r²SCAN run on LiBrF4 (C2/c, #15) finished: mh* (22° from c*) = 9.7 m0, hole effective mass along the b axis = 12 m0, hole effective mass at 3° from [10−1] = 16 m0
r²SCAN run on SnCO3 (Pnma, #62) finished: hole effective mass along the b axis = 0.67 m0, m*h,∥c = 1.8 m0, hole eff. mass (a direction) = 5.1 m0
r²SCAN run on NiBaN3 (C2/m, #12) finished: hole effective mass at 2° from the a axis = 3.2 m0, hole effective mass along the b axis = 26 m0
r²SCAN+rVV10 run on HgFr2Cl4 (I4/mmm, #139) finished: hole effective mass mh* in the (001) plane = 0.40 m0
r²SCAN+rVV10 run on C14H17N5O (P-1, #2) finished: mh* (13° from b*) = 5.8 m0, hole effective mass at 13° from the a axis = 6.4 m0
r²SCAN+rVV10 run on La2CaSe4 (I-42d, #122) finished: hole effective mass mh* in the (001) plane = 0.76 m0, m*h,∥c = 1.2 m0
r²SCAN+rVV10 run on NbSeS (P6_3mc, #186) finished: hole effective mass mh* in the (001) plane = 2.8 m0, m*h,∥c = 5.4 m0
r²SCAN run on LiRbF3 (P2_1/c, #14) finished: hole effective mass along the b axis = 5.6 m0, hole effective mass at 18° from the a axis = 6.7 m0, mh* (18° from c*) = 28 m0
r²SCAN+rVV10 run on PtMgCl6 (C2/m, #12) finished: effective mass of holes in the [101] direction = 0.94 m0, effective mass of holes in the [10−1] direction = 1.6 m0
r²SCAN+rVV10 run on Sc3CeRb3Se8 (R-3m, #166) finished: hole effective mass mh* in the (001) plane = 0.69 m0, m*h,∥c = 19 m0
r²SCAN+rVV10 run on Cd3CeAs3 (Cmcm, #63) finished: hole eff. mass (a direction) = 26 m0
r²SCAN run on CuCd2GaS4 (Cm) finished: hole effective mass along the b axis = 0.36 m0, m*h,∥c = 2.9 m0, hole effective mass perpendicular to the bc plane = 28 m0
r²SCAN+rVV10 run on In2BaTe4 (Cccm, #66) finished: hole effective mass along the b axis = 0.65 m0, hole eff. mass (a direction) = 0.87 m0, m*h,∥c = 1.1 m0
r²SCAN+rVV10 run on IrMnO6 (C2, #5) finished: hole effective mass at 10° from the a axis = 3.2 m0, hole effective mass along the b axis = 4.8 m0, mh* (10° from c*) = 9.0 m0
r²SCAN+rVV10 run on NpCl6 (R-3, #148) finished: hole effective mass mh* in the (001) plane = 3.4 m0
r²SCAN+rVV10 run on C12H16Br4CuN2 (P-1, #2) finished: hole effective mass at 6° from [1−10] = 20 m0, hole effective mass at 4° from [110] = 50 m0